{"formula": "In0.5Ga0.5As0.25P0.75/Ga0.75In0.25As heterostructure, pseudomorphic on GaAs(001)", "xc": "HSE06 with spin–orbit coupling", "CBO (Ga0.75In0.25As − In0.5Ga0.5As0.25P0.75) [eV]": -0.285, "VBO (In0.5Ga0.5As0.25P0.75 − Ga0.75In0.25As) [eV]": -0.397, "calculated bandgap of In0.5Ga0.5As0.25P0.75 [eV]": 1.632, "calculated bandgap of Ga0.75In0.25As [eV]": 0.950}
{"formula": "NaLi2MoF6 (sodium lithium molybdenum fluoride)", "sg": "R-3", "xc": "r2SCAN meta-GGA", "lowest optical phonon frequency at Γ (imaginary shown as negative) [cm^-1]": 115.6}
{"formula": "intermetallic Sr2NiRuZn6", "sg": "R-3m", "xc": "r2SCAN meta-GGA", "ε2 at 0.5 eV excluding the intraband (Drude) term": 47, "ε2 at 0.75 eV excluding the intraband (Drude) term": 48, "ε2 at 1 eV excluding the intraband (Drude) term": 24, "ε2 at 1.25 eV excluding the intraband (Drude) term": 19, "ε2 at 1.5 eV excluding the intraband (Drude) term": 16, "ε2 at 2 eV excluding the intraband (Drude) term": 13}
{"formula": "Mo3S5Se", "sg": "R3", "xc": "vdW-DF2", "remark": "doubtful", "hole effective mass (harmonic mean over directions) [m_e]": 1.348}
{"formula": "Y2Zn2Te (yttrium zinc telluride)", "sg": "P-6m2", "xc": "r2SCAN meta-GGA", "K0 [GPa]": 68}
{"formula": "Ba3Y2WO9 (barium yttrium tungsten oxide)", "sg": "P-3m1", "xc": "r2SCAN meta-GGA", "ab-plane effective electron mass [m_e]": 1.0, "electron m* (∥ c) [m_e]": 1.6}
{"formula": "CsNaMnSe3", "sg": "P21/m", "xc": "r²SCAN+rVV10", "magnetic moment on the manganese atom [μ_B]": 3.24}
{"formula": "intermetallic BaPt2In2", "sg": "I4/mmm", "xc": "r2SCAN meta-GGA", "second-order elastic constant C11 [GPa]": 106, "second-order elastic constant C12 [GPa]": 62.7, "second-order elastic constant C13 [GPa]": 74.5, "second-order elastic constant C33 [GPa]": 124, "second-order elastic constant C44 [GPa]": 27.8, "second-order elastic constant C66 [GPa]": 11.4}
{"formula": "Sc2GeTe", "sg": "R-3m", "case": "(10-17) surface plane", "xc": "r²SCAN+rVV10", "vacuum work function [eV]": 4.51}
{"formula": "C10H10N6O", "sg": "C2/c", "xc": "r²SCAN+rVV10", "volume per atom [Å³/atom]": 9.2}
{"formula": "Nb2Se3 (niobium selenide)", "sg": "P2_1/m", "case": "neutral Se vacancy, in the selenium-rich limit, 2e position at fractional coordinates 0.73, 0.25, 0.01", "xc": "r2SCAN meta-GGA", "E_f (unrelaxed) [eV]": 3.34, "net moment change [μ_B]": 0.0}
{"formula": "BaAgSb (barium silver antimonide)", "sg": "P6_3/mmc", "case": "substitutional Sr on the Ag site, at the allowed chemical potentials that minimize its formation energy", "xc": "r²SCAN+rVV10 with HSE06 band edges", "energy of defect formation with the Fermi level at the gap centre [eV]": 1.49}
{"formula": "BiMn2O5", "sg": "Pbam", "xc": "DFT (PBEsol)", "remark": "in its own antiferromagnetic order", "net spin moment [μ_B/atom]": 0.00}
{"formula": "CuInS2(101) deposited on cubic C(111)", "xc": "r²SCAN+rVV10", "shortest distance across the interface [Å]": 1.85}
{"formula": "Cu3AsTe4", "sg": "I-42m", "xc": "HSE06 hybrid DFT", "density of states N(E) averaged over approximately EF ± 0.2 eV [states/eV per atom]": 0.071}
{"formula": "Tl2ZrW3O12 (thallium zirconium tungsten oxide)", "sg": "R-3m", "xc": "r2SCAN meta-GGA", "closest W–O contact distance [Å]": 1.89, "closest Zr–O contact distance [Å]": 2.09, "closest Tl–O contact distance [Å]": 2.86}
{"formula": "PuCl6 (plutonium chloride)", "sg": "R-3", "xc": "r²SCAN+rVV10", "volume per atom [Å³/atom]": 27.9}
{"formula": "intermetallic YCuGa2", "sg": "Cmmm", "xc": "r2SCAN meta-GGA", "modulus of rigidity [GPa]": 53.6, "modulus of elasticity [GPa]": 135, "Poisson's ratio": 0.26, "mass density [g/cm^3]": 6.63, "bulk modulus of elasticity [GPa]": 94.0, "universal anisotropy factor AU": 0.45}
{"formula": "intermetallic SrAg2Al", "sg": "Pnma", "xc": "r2SCAN meta-GGA", "L*": 84, "CIELAB a* (+ red, − green)": -3, "b*": 0.00, "C* (CIELAB color)": 3}
{"formula": "NpAc3P2N8", "sg": "P-3m1", "case": "Mössbauer hyperfine parameters of 237Np", "xc": "r2SCAN meta-GGA", "isomeric shift of Np referred to NpAl2 [mm/s]": -33}
{"formula": "KCePo2", "sg": "R-3m", "xc": "r²SCAN+rVV10", "n-type DOS effective mass [m_e]": 22, "CB effective density of states at 300 K [cm^-3]": 2.6e+21, "energy separation to the next conduction band of the same spin [eV]": 0.00, "mh* (DOS) [m_e]": 28, "effective density of states for holes at T = 300 K [cm^-3]": 3.7e+21, "splitting between the top valence band and the next same-spin band [eV]": 0.49}
{"formula": "Ga2Au2Se3S", "sg": "C2", "xc": "r2SCAN meta-GGA", "energy separation between the two highest valence bands [eV]": 0.15}
{"formula": "NiTi2S4 (nickel titanium sulfide)", "sg": "C2/m", "case": "(20-1) surface plane, S-terminated, with Ti beneath", "xc": "r2SCAN meta-GGA", "Ti magnetic moment (topmost sites, within atomic spheres) [μ_B]": 0.12, "Ni magnetic moment (topmost sites, within atomic spheres) [μ_B]": 0.89}
{"formula": "intermetallic NbAu2", "sg": "P6/mmm", "xc": "r2SCAN meta-GGA", "K0 [GPa]": 197}